{"formula": "KCeMgBr6", "sg": "P-31c", "xc": "r2SCAN+U shifted to the HSE06 gap", "ordinary refractive index at 589 nm": 1.67, "index of refraction for c-polarized light (589 nm)": 1.64}
{"formula": "TaI2Cl3", "sg": "P-1", "case": "Mo on Ta's site", "xc": "r2SCAN+rVV10 with HSE06 band edges", "FWHM at room temperature of the luminescence from hole capture by a centre of charge -1 [eV]": 0.28}